DFT results

Calculations on OSc [Pmmn, #59] with r²SCAN yield a plasma energy of 2.3 eV, a root mean square Fermi speed of 0.37 ×10⁶ m/s, a states of both spins at Fermi level of 0.21 per eV per atom, an electron phonon coupling lambda of 0.21, a transport electron phonon coupling of 0.22 and a phonon energy below which half of the transport coupling lies of 34 meV.

With PBEsol + spin-orbit coupling, we obtain for Au2Si2Y [I4/mmm, #139] a plasma energy of 4.8 eV, a root mean square Fermi speed of 0.77 ×10⁶ m/s, a states of both spins at Fermi level of 0.27 per eV per atom, an electron phonon coupling lambda of 0.38, a transport electron phonon coupling of 0.40 and a phonon energy below which half of the transport coupling lies of 11 meV.

With PBEsol + spin-orbit coupling, we obtain for Au4Mg2YZr [P4/mmm, #123] a plasma energy of 4.9 eV, a root mean square Fermi speed of 0.56 ×10⁶ m/s, a coupling weighted logarithmic mean phonon energy of 5.6 meV, a coupling weighted root mean square phonon energy of 9.7 meV, a lambda times mean square phonon energy of 74 meV² and a phonon energy below which half of lambda lies of 5.0 meV.

Calculations on Ni2GeSi [Pmc21] with r²SCAN yield a plasma energy of 5.3 eV, a root mean square Fermi speed of 0.72 ×10⁶ m/s, a coupling weighted logarithmic mean phonon energy of 21 meV, a coupling weighted root mean square phonon energy of 25 meV, a lambda times mean square phonon energy of 140 meV² and a phonon energy below which half of lambda lies of 21 meV.

Calculations on half-Heusler MgPdSb [F-43m, #216] with r²SCAN yield a plasma energy of 6.3 eV, a root mean square Fermi speed of 0.89 ×10⁶ m/s, a coupling weighted logarithmic mean phonon energy of 13 meV, a coupling weighted root mean square phonon energy of 16 meV, a lambda times mean square phonon energy of 97 meV² and a phonon energy below which half of lambda lies of 15 meV.

With r²SCAN, we obtain for PTi2 [P-62m, #189] a plasma energy of 2.3 eV, a root mean square Fermi speed of 0.20 ×10⁶ m/s, a coupling weighted logarithmic mean phonon energy of 24 meV, a coupling weighted root mean square phonon energy of 27 meV, a lambda times mean square phonon energy of 480 meV² and a phonon energy below which half of lambda lies of 23 meV.

Calculations on Ba2Bi [I4/mmm] with PBEsol + spin-orbit coupling yield a plasma energy of 1.8 eV, a root mean square Fermi speed of 0.29 ×10⁶ m/s, a states of both spins at Fermi level of 0.67 per eV per atom, an electron phonon coupling lambda of 0.52, a transport electron phonon coupling of 0.61 and a phonon energy below which half of the transport coupling lies of 4.9 meV.

Calculations on pyrite-type PtBi2 [Pa-3] with PBEsol + spin-orbit coupling yield a plasma energy of 2.1 eV, a root mean square Fermi speed of 0.49 ×10⁶ m/s, a coupling weighted logarithmic mean phonon energy of 8.5 meV, a coupling weighted root mean square phonon energy of 11 meV, a lambda times mean square phonon energy of 15 meV² and a phonon energy below which half of lambda lies of 8.2 meV.